Simulation summary

r²SCAN run on Lu2AsTe (P-6m2) finished: cell volume per atom = 25.3 Å³ per atom
r²SCAN run on Nb₂O₈TiZn (P2, No. 3) finished: calculated minimum direct band gap = 3.05 eV
r2SCAN+rVV10 run on SeTeTi (P3m1, No. 156), at the lattice parameters of MnSeTe finished: average nearest-neighbor distance = 2.617 Å, mean distance between the titanium site and the 6 closest atoms = 2.655 Å
r²SCAN run on BaF₅Y (P2₁/m, No. 11) finished: electron mass parallel to the b-axis = 0.67 m_e, m_e* (2° from [001]) = 0.69 m_e, electron effective mass at 2° from the normal to the bc plane = 0.71 m_e
r2SCAN+U run on FFeO₄Se (C2/c, No. 15), at 300 kelvin finished: lattice thermal conductivity (κ_l) along [100] = 4.8 W/mK, LTC along the b-axis = 2.0 W/mK, lattice thermal conductivity along [001] = 4.6 W/mK
the study of doping limits (r2SCAN+rVV10, against HSE06's band edges) run on Hg3ZnSe4 (I-42m) finished: n-type doping limit (E_CBM − E_F) = -0.74 eV, lowest Fermi level attainable by p-type doping, referenced to the VBM = -0.13 eV
r²SCAN run on Pb2TiTcO6 (C2/m), (101) surface finished: surface energy per unit area = 0.86 J m-2
r2SCAN and r2SCAN+rVV10 run on F₆In₂Si (Fmmm, No. 69) finished: highest LO frequency of the IR-active modes = 822 cm-1
HISS run on AuCu₆Sn (P6̄m2, No. 187) finished: cell volume per atom = 13.8 Å³ per atom
LDA run on NbPt₆Ti (P4/mmm, No. 123), at the lattice parameters of TiNbRu₆ finished: electronic DOS in a window of about ±0.2 eV centered on the Fermi energy = 1.027 states/eV per atom
r²SCAN run on NdCoGe3 (I4mm), (100) surface, ending in NdCoGe3 over NdCoGe3 finished: isotropic surface stress f (tensile positive) = 2.4 N/m
r2SCAN+rVV10 run on Co₃Cs₂Sb₃ (P6₃/mcm, No. 193) finished: maximum local magnetic moment = 1.72 Bohr magnetons, net magnetization = 0.00 T, magnitude of the spin polarization at the Fermi level = 0.00 %, ferromagnetic stabilization energy relative to the lowest competing magnetic order = -141 meV per magnetic atom
PET-OMat-S (machine-learned potential) run on Nb₂P₅Ta (Cmc2₁, No. 36) finished: cell volume per atom = 19.0 Å³ per atom
r2SCAN + spin-orbit coupling run on GaSe (P-6m2), electrons finished: Seebeck coefficient at 300 K and a carrier concentration of 1e+18 cm⁻³ = -455 uV/K, Seebeck coefficient at 300 K and a carrier concentration of 1e+19 cm⁻³ = -290 uV/K, Seebeck coefficient at 300 K and a carrier concentration of 1e+20 cm⁻³ = -151 uV/K, Seebeck coefficient at 300 K and a carrier concentration of 1e+21 cm⁻³ = -47 uV/K
LAK run on CGe₃Si₆ (R3m, No. 160) finished: calculated E_g = 0.00 eV
r²SCAN run on amorphous TiO (atomic ratio Ti:O = 33.3:66.7), Fᵢ defect, average over sites (remark: the same calculation in HSE06 failed its lab check; a learned potential made the glass) finished: (-/0) CTL above the VBM = 0.39 eV
HSE06 + spin-orbit coupling run on zirconium disulfide (ZrS₂) (R3̄m, No. 166), conduction electrons finished: Seebeck coefficient at 600 K and a carrier concentration of 1e+18 cm⁻³ = -630 uV/K, Seebeck coefficient at 600 K and a carrier concentration of 1e+19 cm⁻³ = -432 uV/K, Seebeck coefficient at 600 K and a carrier concentration of 1e+20 cm⁻³ = -240 uV/K, Seebeck coefficient at 600 K and a carrier concentration of 1e+21 cm⁻³ = -88 uV/K
r²SCAN run on AuNiTa₆ (Pm3̄, No. 200) finished: Ta-5d N(E_F) per eV per Ta atom = 1.48, Ni-3d N(E_F) per eV per Ni atom = 0.99, Au-5d N(E_F) per eV per Au atom = 0.30
r²SCAN run on TaNb2In (P4/mmm) finished: lightness in the CIE L*a*b* color space = 82, CIELAB a* = -1, colour coordinate b* = 9, C*_ab = 9
r²SCAN run on LaCuMgS3 (P21/m) finished: elastic constant C11 = 92.7 GPa, elastic constant C12 = 40.3 GPa, elastic constant C13 = 51.4 GPa, elastic constant C22 = 153 GPa, elastic constant C23 = 44.7 GPa, elastic constant C33 = 124 GPa
r2SCAN+U run on FeO₃Rh (R3c, No. 161) finished: calculated minimum direct band gap = 1.61 eV
r²SCAN run on amorphous Al2O3, P on O's site, mean over sites (remark: the same calculation in HSE06 failed its lab check; a learned potential made the glass) finished: (0/+) CTL above the VBM = 1.89 eV, (-/0) CTL above the VBM = 2.36 eV, (-/+) CTL above the VBM = 2.13 eV
r²SCAN run on IrMg₃Pt₂ (Cmmm, No. 65), 193Ir Mössbauer resonance finished: chemical isomer shift of Ir relative to iridium metal = -0.44 mm/s
r2SCAN+rVV10 shifted to the HSE06 gap run on Cs₆OTe₂ (Fm3̄m, No. 225) finished: 589 nm absorption coefficient due to k-conserving transitions = 0.00 per μm, limiting efficiency of a 0.5-micrometre-thick solar cell based on the direct absorption spectrum = 5.9 %
DD-RSH-CAM run on lithium orthogermanate (Li₄GeO₄) (Cmcm, No. 63), Sb_{Ge} defect finished: (0/+) CTL above the VBM = 5.83 eV, (0/+) CTL below the CBM = 2.83 eV, (-/0) CTL above the VBM = 6.56 eV, (-/0) CTL below the CBM = 2.10 eV
r²SCAN run on Co₄La₃Sn₄ (I4̄3m, No. 217) finished: E_form = -0.38 eV/atom
r2SCAN + spin-orbit coupling run on SrCa2Te3 (Immm) finished: undoped conductivity σ divided by scattering time τ at 900 K = 0.00020 ×10¹⁸ per Ω m s
r2SCAN+rVV10 run on HgTe₂Zn (P4̄m2, No. 115) finished: cell volume per atom = 31.2 Å³ per atom
HSE06 run on LiTbS2 (R-3m) (remark: 4f levels left out) finished: calculated minimum direct band gap = 3.87 eV
r2SCAN shifted to the HSE06 gap run on GeRhTe (P2₁, No. 4) finished: calculated optical absorption onset relative to E_g = 0.18 eV, direct optical absorption onset E_onset at 10 μm⁻¹ = 0.98 eV, 589 nm absorption coefficient due to k-conserving transitions = 49 per μm, limiting efficiency of a 0.5-micrometre-thick solar cell based on the direct absorption spectrum = 9.7 %
PBEsol run on Cd₂CuInS₄ (I4̄2m, No. 121), (101) face finished: surface energy per unit area = 0.52 J m-2
r²SCAN run on Ga₃Mg₁₂Zn (P4/mmm, No. 123) finished: Zn-3d N(E_F) per eV per Zn atom = 0.005, Ga-4s N(E_F) per eV per Ga atom = 0.050, Ga-4p N(E_F) per eV per Ga atom = 0.60